Calculations on Ni$_{2}$Pt$_{3}$Ta$_{3}$ (space group Immm, no. 71) with r2SCAN yield a bare Drude plasma energy of 4.41 eV, a smallest principal Drude plasma energy ħω_p of 3.34 eV, a lowest bulk plasmon energy of 14.78 eV, a solar-weighted absorptance of an optically thick sample of 40 %, a daylight transmission at 10 nm thickness of 16 % and a spectral width of the hyperbolic regime of 0.00 eV.
With TASK, we obtain for Ga2STe2 (space group Cm) a computed band-gap energy of 2.46 eV.
Calculations on NiFeCr4S8 (space group F-43m) with HSE06 yield a computed E$_{g}$ (direct) of 0.88 eV.
Calculations on Zr4InC2Se (space group P-6m2) with r2SCAN yield an ω$_{p}$ of 3.01 eV, a square root of the mean-square Fermi velocity of 5.63 ×10⁵ m/s, a ρλ of 30.9 ×10⁻¹⁶ Ω m², a ħω_p,min of 1.93 eV, a highest plasma frequency ω$_{p}$ in any direction of 3.42 eV and a product of resistivity and electron mean free path along the most favourable axis of 24.0 ×10⁻¹⁶ Ω m².